With HSE06, we obtain for CrTi4NbN6 [P-3m1, No. 164] (remark: another spin order may be lower) a magnetic moment of 1.87 μB per formula unit.
Calculations on HfMn6Ga6 [P6/mmm, No. 191] with PBE (remark: another spin order may be lower) yield a magnetic moment of 7.58 μB per formula unit.
With HSE06+D3, we obtain for CdAlSbTe [Pmm2, No. 25] a magnetic moment of 0.00 μB per formula unit.
With r2SCAN, we obtain for RbGaSe2 [C2, No. 5] a magnetic moment of 0.00 μB per formula unit.
Calculations on 2H-MoSe2 [P63/mmc] with r2SCAN+rVV10 yield a magnetic moment of 0.00 μB per formula unit.
With PBEsol, we obtain for Mn8Co10NiPd [I4/mmm] (remark: another spin order may be lower) a magnetic moment of 34.05 μB per formula unit.
With r2SCAN+U, we obtain for Li2NiMn2AlO8 [C2/m, No. 12] (remark: the magnetic order is undecided) a magnetic moment of 7.0 μB per formula unit.
With r2SCAN, we obtain for TcC [Pm-3m, No. 221] a magnetic moment of 0.00 μB per formula unit.
With r2SCAN+U+rVV10, we obtain for CrOF [Pmmn, No. 59] a magnetic moment of 0.00 μB per formula unit.
With r2SCAN+rVV10, we obtain for MoSiO5 [Cc, No. 9] a magnetic moment of 0.00 μB per formula unit.
Calculations on BaSr4Ti5O15 [P4/mmm] with r2SCAN yield a magnetic moment of 0.00 μB per formula unit.
With r2SCAN, we obtain for KCo20As6 [P-3m1, No. 164] a magnetic moment of 34.76 μB per formula unit.
Calculations on BaPt2Ge2 [P4/nmm, No. 129] with r2SCAN yield a magnetic moment of 0.00 μB per formula unit.
With r2SCAN+U, we obtain for K2FeF5·H2O [C2/c, No. 15] a magnetic moment of 0.00 μB per formula unit.
With HSE06, we obtain for Ag2MoO4 [Fd-3m, No. 227] a magnetic moment of 0.00 μB per formula unit.
With r2SCAN, we obtain for NbPS [Immm, No. 71] a magnetic moment of 0.00 μB per formula unit.
With r2SCAN, we obtain for Sn3WO6 [R-3] a magnetic moment of 0.00 μB per formula unit.
With r2SCAN, we obtain for Ba3Mn2Ni4As6 [Fmmm, No. 69] a magnetic moment of 0.00 μB per formula unit.
With r2SCAN+rVV10, we obtain for KNaN [C2/m] a magnetic moment of 0.00 μB per formula unit.
With PBEsol, we obtain for CaMg2MnSe4 [Fmmm, No. 69] (remark: doubtful: it relaxed to a cell whose proportions differ from the given one's by over 8%) a magnetic moment of 0.00 μB per formula unit.
Calculations on Ca2AlSbO6 [Fm-3m, No. 225] with PBE yield a magnetic moment of 0.00 μB per formula unit.
Calculations on Ca(OH)2·2H2O [Cm, No. 8] with r2SCAN+rVV10 yield a magnetic moment of 0.00 μB per formula unit.
Calculations on Ba2V2O7 [P-1, No. 2] with r2SCAN yield a magnetic moment of 0.00 μB per formula unit.
With r2SCAN, we obtain for Co5PtPdNi3 [Amm2] (remark: another spin order may be lower) a magnetic moment of 12.63 μB per formula unit.